crystal; space group; theory; result
Cu2BeSiSe4; #7; r2SCAN; volume of the conventional unit cell (Z = 2) 315.0 Å³
cubic spinel Zn2GeO4; -; r2SCAN+rVV10; volume of the conventional unit cell (Z = 8) 573.0 Å³
pyrite-type MnTe2; Pa-3; r2SCAN0; "volume of the conventional unit cell 345.1 Å³; number of atoms in the cell 12; volume per atom 28.76 Å³"
γ-CuTi-type ZrAg; -; optB86b-vdW; "volume of the conventional unit cell (Z = 2) 79.00 Å³; volume per atom 19.75 Å³"
lutetium tantalum oxide LuTaO4; #13; MACE-MPA-0 (machine-learned potential); "volume of the conventional unit cell 151.5 Å³; number of atoms in the cell 12"
Cd5MgS4Te2; #156; PBEsol; volume of the conventional unit cell (12 atoms) 327.0 Å³
Hg2MoO4·H2O; P-1; r2SCAN+D4; "volume of the conventional unit cell 290.6 Å³; number of atoms in the cell 20; volume per atom 14.53 Å³"
Cr3Si-type V3Ge; -; optB88-vdW; volume of the conventional unit cell (8 atoms) 107.2 Å³
manganese cobalt phosphide MnCoP; #62; PBE; volume of the conventional unit cell (12 atoms) 135.2 Å³
scandium tin selenide Sc2SnSe; #63; r2SCAN; volume of the conventional unit cell (16 atoms) 355.6 Å³
ordered Si2.5Sn0.25Ge0.25C2; #1; GFN1-xTB (tight binding); volume of the conventional unit cell (20 atoms) 267.9 Å³
MgScPdSn; F-43m; PET-OMAD-S (machine-learned potential); "volume of the conventional unit cell 302.2 Å³; number of formula units Z 4"
K; #229; r2SCAN; "volume of the conventional unit cell (2 atoms) 152.9 Å³; volume per atom 76.43 Å³"
half-Heusler TiIrSb; -; LDA; volume of the conventional unit cell (12 atoms) 222.0 Å³
tantalum titanium silicide TaTi3Si4; #47; PET-OMAD-S (machine-learned potential); "volume of the conventional unit cell 116.5 Å³; number of atoms in the cell 8"
Bi6WO12; R-3; PBEsol; "volume of the conventional unit cell (hexagonal axes) 858.7 Å³; number of formula units Z 3"
MgZn3Ge4As8; P1; PBEsol; "volume of the conventional unit cell 366.6 Å³; number of formula units Z 1"
Al4PAsSb2; #8; HSE06; "volume of the conventional unit cell 403.3 Å³; number of formula units Z 2"
Cs2H4TeO6; #15; r2SCAN+rVV10; volume of the conventional unit cell (Z = 4) 788.8 Å³
mercury lead manganese telluride HgPbMn2Te4; #12; PET-OMat-S (machine-learned potential); "volume of the conventional unit cell 448.8 Å³; number of formula units Z 2"
B2 GdAg; Pm-3m; PET-OMat-S (machine-learned potential); "volume of the conventional unit cell 50.09 Å³; number of atoms in the cell 2; volume per atom 25.04 Å³"
CuAg2Sn; Fm-3m; PET-MAD-S 1.6 (machine-learned potential); volume of the conventional unit cell (Z = 4) 280.0 Å³
tantalum germanide TaGe; #194; PBE; volume of the conventional unit cell (Z = 2) 89.15 Å³
intermetallic Mo2Ru3Ir2Rh; #38; HSE06; "volume of the conventional unit cell 221.2 Å³; number of formula units Z 2; volume per atom 13.82 Å³"
intermetallic Li3Ca3RhPd2; #189; BEEF-vdW; volume of the conventional unit cell (Z = 1) 191.2 Å³
ordered Hf0.75Ti0.25P; #156; BLYP; volume of the conventional unit cell (8 atoms) 146.4 Å³
In4PN3; #215; GFN1-xTB (tight binding); volume of the conventional unit cell (Z = 1) 157.1 Å³
ordered Si0.5Sn0.5; #216; PBE; "volume of the conventional unit cell (8 atoms) 223.5 Å³; volume per atom 27.93 Å³"
In4PAs2Sb; #82; GFN1-xTB (tight binding); "volume of the conventional unit cell 465.4 Å³; number of formula units Z 2"
LuC8; P6/mmm; r2SCAN; volume of the conventional unit cell (Z = 1) 89.64 Å³
SrZnPt2Sn; I-4m2; SCAN; "volume of the conventional unit cell 208.3 Å³; number of formula units Z 2"
AlB5N6; #189; GFN1-xTB (tight binding); "volume of the conventional unit cell 123.4 Å³; number of formula units Z 1"